Simulation summary

Ho$_2$CoGa$_8$ (P4/mmm) by DFT (r2SCAN) -> average QTAIM charge of Ho 1.37 e, average QTAIM charge of Co -0.56 e, average QTAIM charge of Ga -0.27 e
Y$_2$SnTe (P4/mmm) by r2SCAN+rVV10 -> compression modulus 63 GPa
MgZn$_3$S$_2$Se$_2$ (P3m1) by DFT (r2SCAN) (remark: without LO-TO splitting) -> highest-frequency Γ mode without LO–TO splitting 356 1/cm
Pt$_4$AuP (C2/c) by DFT (r2SCAN) -> reflectance at 450 nm 49 %, reflectance at 550 nm 52 %, reflectance at 633 nm 54 %, reflectance at 650 nm 54 %
CsPHS$_3$ (Cm) by r2SCAN+rVV10 shifted to the HSE06 gap -> direct absorption onset at α = 1 μm⁻¹ 3.86 eV, computed absorption onset relative to the band gap 0.92 eV, direct absorption onset at α = 10 μm⁻¹ 4.46 eV, optical absorption coefficient for vertical transitions at a wavelength of 589 nm 0.00 per μm, ideal solar cell efficiency for a 0.5 μm thick absorber with direct absorption only 0.4 %
CdIn$_2$SiO$_6$ (R3), uniaxial strain ∥ [0001]: +4.5% by DFT (r2SCAN) -> volume per atom 11.5 Å³ per atom
CdLu3N (Pm-3m) by DFT (r2SCAN) (remark: without LO-TO splitting) -> highest-frequency Γ mode without LO–TO splitting 378 1/cm
ScCoIrGa (F-43m) by DFT (r2SCAN) -> C11 219 GPa, C12 126 GPa, C44 94.9 GPa